Simulation summary

CaCu2SiS4 (I-42m) was studied in r2SCAN, where its Cu NQCC (absolute value) equals 15.2 MHz, its highest pure quadrupole resonance frequency of copper equals 7.58 MHz, its EFG tensor eigenvalue Vzz for Si equals 0.085 ×10²¹ V/m², its EFG asymmetry parameter η at the Si site equals 0.00, its EFG tensor eigenvalue Vzz for S equals 9.19 ×10²¹ V/m² and its EFG asymmetry parameter η at the S site equals 0.79.
Ca2MgPd4Si3 (P-4m2) was studied in r2SCAN, where its Mg NQCC (absolute value) equals 3.37 MHz and its highest pure quadrupole resonance frequency of magnesium equals 1.01 MHz.
Ni2Cu3Al (Cmmm) was studied in r2SCAN, where its Al NQCC (absolute value) equals 3.80 MHz and its highest pure quadrupole resonance frequency of aluminum equals 1.13 MHz.
Within r²SCAN+rVV10, Y3Zr3RuBi2 (P-62m) is found to have a Bi NQCC (absolute value) of 113 MHz and a highest pure quadrupole resonance frequency of bismuth of 18.8 MHz.
Within r²SCAN+rVV10, Rb2NaTl3Cl6 (C2/m) is found to have a Na NQCC (absolute value) of 1.25 MHz and a highest pure quadrupole resonance frequency of sodium of 0.635 MHz.
LaRuRhAs2 (I-4m2) was studied in r2SCAN, where its As NQCC (absolute value) equals 15.5 MHz and its highest pure quadrupole resonance frequency of arsenic equals 8.25 MHz.
NiGaTe2 (I-42d) was studied in r²SCAN+rVV10, where its Ga NQCC (absolute value) equals 0.853 MHz, its highest pure quadrupole resonance frequency of gallium equals 0.427 MHz, its EFG tensor eigenvalue Vzz for Te equals -22.8 ×10²¹ V/m² and its EFG asymmetry parameter η at the Te site equals 0.67.
Within r²SCAN+U+rVV10, KTiCl4 (C2/c) is found to have a Ti NQCC (absolute value) of 45.4 MHz and a highest pure quadrupole resonance frequency of titanium of 9.53 MHz.
Within r2SCAN, HfTiIr2 (Cmcm) is found to have a Ti NQCC (absolute value) of 7.07 MHz and a highest pure quadrupole resonance frequency of titanium of 1.35 MHz.
Within r2SCAN, Sc6CuIn2 (P-62m) is found to have an In NQCC (absolute value) of 340 MHz and a highest pure quadrupole resonance frequency of indium of 56.6 MHz.
Within r²SCAN+rVV10, BaZrBr6 (C2/m) is found to have a Zr NQCC (absolute value) of 1.55 MHz and a highest pure quadrupole resonance frequency of zirconium of 0.427 MHz.
K2TiI2Br4 (C2/m) was studied in r²SCAN+rVV10, where its Ti NQCC (absolute value) equals 12.4 MHz, its highest pure quadrupole resonance frequency of titanium equals 2.65 MHz, its EFG tensor eigenvalue Vzz for I equals 29.4 ×10²¹ V/m², its EFG asymmetry parameter η at the I site equals 0.04, its I NQCC (absolute value) equals 489 MHz and its highest pure quadrupole resonance frequency of iodine equals 147 MHz.
Within r2SCAN, NiPdAl (P4/nmm) is found to have a Pd NQCC (absolute value) of 96.8 MHz, a highest pure quadrupole resonance frequency of palladium of 29.1 MHz, an EFG tensor eigenvalue Vzz for Al of -1.18 ×10²¹ V/m², an EFG asymmetry parameter η at the Al site of 0.00, an Al NQCC (absolute value) of 4.18 MHz and a highest pure quadrupole resonance frequency of aluminum of 1.25 MHz.
Zn2(BO3)Br (R-3c) was studied in r2SCAN, where its B NQCC (absolute value) equals 2.50 MHz, its highest pure quadrupole resonance frequency of boron equals 1.25 MHz, its EFG tensor eigenvalue Vzz for O equals -6.52 ×10²¹ V/m², its EFG asymmetry parameter η at the O site equals 0.87, its O NQCC (absolute value) equals 4.03 MHz and its highest pure quadrupole resonance frequency of oxygen equals 1.09 MHz.
RbNaMoF6 (P-31c) was studied in r²SCAN+U, where its Na NQCC (absolute value) equals 1.12 MHz, its highest pure quadrupole resonance frequency of sodium equals 0.558 MHz, its EFG tensor eigenvalue Vzz for Mo equals 19.5 ×10²¹ V/m², its EFG asymmetry parameter η at the Mo site equals 0.00, its Mo NQCC (absolute value) equals 10.4 MHz and its highest pure quadrupole resonance frequency of molybdenum equals 3.12 MHz.
Ba2PdAu7 (P-4m2) was studied in r2SCAN, where its Pd NQCC (absolute value) equals 53.5 MHz and its highest pure quadrupole resonance frequency of palladium equals 16.1 MHz.
BaSrCaWO6 (P-1) was studied in r2SCAN, where its Sr NQCC (absolute value) equals 47.2 MHz and its highest pure quadrupole resonance frequency of strontium equals 7.79 MHz.
Within r2SCAN, La2In3Ge2 (C2/m) is found to have a Ge NQCC (absolute value) of 31.5 MHz and a highest pure quadrupole resonance frequency of germanium of 5.04 MHz.
Within r2SCAN, ordered RhSb0.5As0.5 (Pmn21) is found to have an As NQCC (absolute value) of 67.5 MHz and a highest pure quadrupole resonance frequency of arsenic of 35.6 MHz.
Within r2SCAN, Zr3InN (C2/m) is found to have a N NQCC (absolute value) of 0.124 MHz and a highest pure quadrupole resonance frequency of nitrogen of 0.097 MHz.
Within r2SCAN, HfPdPtZn (I-4m2) is found to have a Pd NQCC (absolute value) of 35.1 MHz and a highest pure quadrupole resonance frequency of palladium of 10.5 MHz.
Within r2SCAN, V2RuIr5 (Pbam) is found to have a Ru NQCC (absolute value) of 24.0 MHz and a highest pure quadrupole resonance frequency of ruthenium of 7.11 MHz.
BaCa2CuF8 (P-1) was studied in r²SCAN+U, where its Ca NQCC (absolute value) equals 1.79 MHz, its highest pure quadrupole resonance frequency of calcium equals 0.362 MHz, its EFG tensor eigenvalue Vzz for Cu equals -15.1 ×10²¹ V/m², its EFG asymmetry parameter η at the Cu site equals 0.06, its Cu NQCC (absolute value) equals 80.1 MHz and its highest pure quadrupole resonance frequency of copper equals 40.1 MHz.
Cu4Zn4Ga (I4/mmm) was studied in r2SCAN, where its Zn NQCC (absolute value) equals 3.14 MHz, its highest pure quadrupole resonance frequency of zinc equals 0.853 MHz, its EFG tensor eigenvalue Vzz for Ga equals 0.48 ×10²¹ V/m², its EFG asymmetry parameter η at the Ga site equals 0.00, its Ga NQCC (absolute value) equals 1.99 MHz and its highest pure quadrupole resonance frequency of gallium equals 0.993 MHz.
Within r2SCAN, Ca2AlTaO6 (C2/m) is found to have an Al NQCC (absolute value) of 0.731 MHz, a highest pure quadrupole resonance frequency of aluminum of 0.204 MHz, an EFG tensor eigenvalue Vzz for Ta of 3.82 ×10²¹ V/m², an EFG asymmetry parameter η at the Ta site of 0.95, a Ta NQCC (absolute value) of 293 MHz and a highest pure quadrupole resonance frequency of tantalum of 56.6 MHz.
La2Pd6SiB (R-3m) was studied in r2SCAN, where its B NQCC (absolute value) equals 0.041 MHz and its highest pure quadrupole resonance frequency of boron equals 0.020 MHz.
Ca2BiSbO6 (P21/m) was studied in r2SCAN, where its Sb NQCC (absolute value) equals 284 MHz and its highest pure quadrupole resonance frequency of antimony equals 85.3 MHz.
Sc5Ni4Ge4Si2 (Immm) was studied in r2SCAN, where its Ge NQCC (absolute value) equals 37.0 MHz, its highest pure quadrupole resonance frequency of germanium equals 6.01 MHz, its EFG tensor eigenvalue Vzz for Si equals 2.08 ×10²¹ V/m² and its EFG asymmetry parameter η at the Si site equals 0.05.
Within r2SCAN, SrGeN (P4/nmm) is found to have a Ge NQCC (absolute value) of 92.0 MHz, a highest pure quadrupole resonance frequency of germanium of 15.3 MHz, an EFG tensor eigenvalue Vzz for N of 3.39 ×10²¹ V/m², an EFG asymmetry parameter η at the N site of 0.00, a N NQCC (absolute value) of 1.68 MHz and a highest pure quadrupole resonance frequency of nitrogen of 1.26 MHz.
Within r2SCAN, SrPd6Al12 (R-3m) is found to have a Pd NQCC (absolute value) of 32.5 MHz and a highest pure quadrupole resonance frequency of palladium of 8.80 MHz.
Within r²SCAN+rVV10, C11H14N2O (C2/c) is found to have a N NQCC (absolute value) of 3.82 MHz and a highest pure quadrupole resonance frequency of nitrogen of 2.89 MHz.
BiGa(SeO3)3 (P212121) was studied in r2SCAN, where its Ga NQCC (absolute value) equals 16.6 MHz and its highest pure quadrupole resonance frequency of gallium equals 8.33 MHz.